With MGGAC, we obtain for Ga4Y5 (space group C2/m) a N(E) within ~0.2 eV of EF of 0.581 states/eV per atom. With r2SCAN+rVV10, we obtain for the (010) surface of C12H8MnN4S2 (space group C2/c) (ending in 4 H (out of MnH4S2) over 2 C, 2 C, 2 C, 2 C, 2 H, C2N2, 2 H, MnS2 (out of MnH4S2) and 2 C) a perpendicular relaxation of the outermost hydrogen atoms away from the slab's central plane of -0.10 Å. Calculations on C16H28CuN2O10S4 (space group P-1) with r2SCAN+rVV10 shifted to the HSE06 gap yield a calculated onset energy in excess of the band gap Eg of 1.69 eV, an absorption threshold for vertical transitions at α = 10 μm⁻¹ of 3.50 eV, a direct contribution to the absorption coefficient at 589 nm of 0.038 per μm and an ideal solar cell efficiency for a 0.5 μm thick absorber with direct absorption only of 3.1 %. With r2SCAN+rVV10, we obtain for La2SbTe (space group P4/mmm) an ε′(633 nm) of 7.2 and an imaginary part of the dielectric constant at a wavelength of 633 nm of 6.1. Calculations on a (01-12) slab of NiCo3Y2 (space group R-3m) (outermost layer half a plane of CoNi, subsurface Y) with r2SCAN yield a perpendicular relaxation of the outermost nickel atoms away from the slab's central plane of -0.34 Å and a perpendicular relaxation of the outermost cobalt atoms away from the slab's central plane of -0.32 Å. Calculations on C2H5NS (space group P2_1/c) with HSE06 yield a calculated smallest valence-to-conduction band separation at the same k-point of 3.83 eV and a calculated Eg (with SOC) of 3.78 eV. With HSE06+SOC, we obtain for p-type transport in Al7S10 (space group R32) a thermoelectric power at 900 K and a carrier density of 1e+18 cm⁻³ of 771 uV/K, a thermoelectric power at 900 K and a carrier density of 1e+19 cm⁻³ of 573 uV/K, a thermoelectric power at 900 K and a carrier density of 1e+20 cm⁻³ of 374 uV/K and a thermoelectric power at 900 K and a carrier density of 1e+21 cm⁻³ of 175 uV/K. With r2SCAN, we obtain for Ga9In2Ca3 (space group Immm) a 4p orbital population per Ga atom (occupied states) of 2.3 and a centre of gravity of the occupied Ga 4p states with respect to the Fermi energy of -3.43 eV.